DFT results

* C13H13NO4 (C2): r²SCAN+rVV10 distance between the nearest carbon and hydrogen atoms 1.08 angstrom, distance between the nearest carbon and oxygen atoms 1.21 angstrom, distance between the nearest oxygen and nitrogen atoms 1.22 angstrom, closest C–C contact distance 1.33 angstrom